We ran r²SCAN on C5Co72Nb6P17 metallic glass (remark: a learned potential made the glass) and found that its density ρ is 8.085 g/cc and its formation energy relative to the pure elements is -0.067 eV per atom.
When MnCl2 (manganese chloride) (Cmc2_1, orthorhombic) is calculated with rVV10, the density ρ is 3.080 g/cc, the average nearest-neighbour interatomic distance is 2.547 Å, the a-axis length is 3.693 Å, the b-axis lattice constant is 6.384 Å, the unit-cell edge length c is 11.51 Å and the mean distance between the manganese site and the 4 closest atoms is 2.547 Å. Measurements on MnCl2 (R-3m) find a density of 2.98 g/cm³ (given as specific gravity).
When CaNiCl4 (calcium nickel chloride) (I4/mcm, tetragonal) is calculated with HSE, the density ρ is 2.955 g/cc, the average nearest-neighbour interatomic distance is 2.321 Å, the a-axis length is 6.689 Å, the unit-cell edge length c is 12.09 Å and the mean distance between the nickel site and the 4 closest atoms is 2.205 Å.
We ran r2SCAN+rVV10 on Bi6MoO12 (bismuth molybdenum oxide) (R-3, rhombohedral) and found that its density ρ is 8.92 g/cc, its E_hull (compound itself excluded from the hull) is 27 meV per atom and its cohesive energy is 4.42 eV per atom.
When CsBiMoSe5 (cesium bismuth molybdenum selenide) (P2_1, monoclinic) is calculated with r²SCAN, the density ρ is 5.42 g/cc, the E_hull (compound itself excluded from the hull) is 64 meV per atom and the cohesive energy is 3.34 eV per atom.
We ran r²SCAN on Zn4SiN4 (P31m, trigonal) and found that its density ρ is 5.54 g/cc, its E_hull (compound itself excluded from the hull) is 40 meV per atom and its cohesive energy is 3.71 eV per atom.
We ran r²SCAN on half-Heusler HfRhAs and found that its density ρ is 10.76 g/cc, its average nearest-neighbour interatomic distance is 2.614 Å, its a-axis length is 6.036 Å and its mean distance between the hafnium site and the 4 closest atoms is 2.614 Å.
When HfZr2O3 (hafnium zirconium oxide) (P-62c, hexagonal) is calculated with r²SCAN, the density ρ is 8.911 g/cc, the average nearest-neighbour interatomic distance is 2.185 Å, the a-axis length is 5.255 Å, the unit-cell edge length c is 6.373 Å, the mean bond length at the Zr site for 3-fold coordination is 2.201 Å and the mean bond length at the Hf site for 3-fold coordination is 2.251 Å.
When Sr3Zr2O7 (strontium zirconium oxide) (I4/mmm, tetragonal) is calculated with r²SCAN, the density ρ is 5.16 g/cc, the E_hull (compound itself excluded from the hull) is 37 meV per atom and the cohesive energy is 6.51 eV per atom.
We ran r2SCAN+rVV10 on a-Si0.56Al0.44OxNy (N/(N+O) = 0.09) (remark: a learned potential made the glass) and found that its density ρ is 2.65 g/cc.
We ran r²SCAN on Ta2CrB2 (tantalum chromium boride) (P4/mbm, tetragonal) and found that its density ρ is 12.82 g/cc, its E_hull (compound itself excluded from the hull) is -21 meV per atom, its cohesive energy is 7.08 eV per atom and its total DOS at the Fermi energy is 0.27 per eV per atom.
We ran r2SCAN+rVV10 on Na2TaNiSe4 (sodium tantalum nickel selenide) (C2/c, monoclinic) and found that its density ρ is 4.86 g/cc, its E_hull (compound itself excluded from the hull) is 84 meV per atom and its cohesive energy is 4.18 eV per atom.
When ordered AlAs0.5P0.5 (P-4m2, tetragonal) is calculated with r2SCAN+rVV10, the density ρ is 3.08 g/cc, the E_hull (compound itself excluded from the hull) is 6 meV per atom and the cohesive energy is 4.19 eV per atom.
We ran r2SCANh on Zr2GaN (zirconium gallium nitride) (P6_3/mmc, hexagonal) and found that its density ρ is 6.89 g/cc and its E_hull (compound itself excluded from the hull) is 75 meV per atom.
We ran r2SCAN+rVV10 on a-Sb52Te48 (remark: a learned potential made the glass) and found that its density ρ is 5.992 g/cc, its elastic modulus (E) is 23.628 GPa, its average number of nearest neighbors per atom is 2.787, its mean bond length ⟨d⟩ is 2.909 Å and its formation energy relative to the pure elements is 0.030 eV per atom.
When U3Ni4Si4 (uranium nickel silicide) (Immm, orthorhombic) is calculated with r²SCAN, the density ρ is 9.65 g/cc, the E_hull (compound itself excluded from the hull) is 36 meV per atom, the cohesive energy is 5.48 eV per atom and the total DOS at the Fermi energy is 0.99 per eV per atom.
We ran r2SCAN+rVV10 on C13H17NO (P2_1, monoclinic) and found that its density ρ is 1.27 g/cc.
When Y4InN5 (yttrium indium nitride) (C2/m, monoclinic) is calculated with r²SCAN, the density ρ is 6.29 g/cc, the E_hull (compound itself excluded from the hull) is 44 meV per atom and the cohesive energy is 5.83 eV per atom.
When ordered CuGa0.5In0.5O2 (P-3m1, trigonal) is calculated with GGA-PBEsol, the density ρ is 6.338 g/cc, the average nearest-neighbour interatomic distance is 1.899 Å, the a-axis length is 3.137 Å, the unit-cell edge length c is 11.54 Å and the mean distance between the indium site and the 6 closest atoms is 2.146 Å.
We ran r²SCAN on intermetallic Mn2Co4InSn (R-3m, rhombohedral) and found that its density ρ is 9.07 g/cc, its E_hull (compound itself excluded from the hull) is 73 meV per atom, its cohesive energy is 3.93 eV per atom and its total DOS at the Fermi energy is 0.75 per eV per atom.
We ran r²SCAN on NiCu4Be7 (R-3m) and found that its density ρ is 5.68 g/cc, its cohesive energy is 4.04 eV per atom and its total DOS at the Fermi energy is 0.313 per eV per atom.
When intermetallic Ti2Cd3 (Fdd2, orthorhombic) is calculated with r²SCAN, the density ρ is 7.325 g/cc, the average nearest-neighbour interatomic distance is 2.868 Å, the a-axis length is 10.35 Å, the b-axis lattice constant is 14.49 Å, the unit-cell edge length c is 5.233 Å and the mean distance between the cadmium site and the 12 closest atoms is 3.037 Å.
We ran r²SCAN on InB (indium boride) (P-3m1, trigonal) and found that its density ρ is 5.97 g/cc, its cohesive energy is 4.21 eV per atom and its total DOS at the Fermi energy is 0.23 per eV per atom.
When Mg2NiH4 (magnesium nickel hydride) (C2/c, monoclinic) is calculated with r²SCAN, the density ρ is 2.77 g/cc, the E_hull (compound itself excluded from the hull) is -57 meV per atom and the cohesive energy is 2.79 eV per atom. As measured, it has a density of 2.72 g/cm³.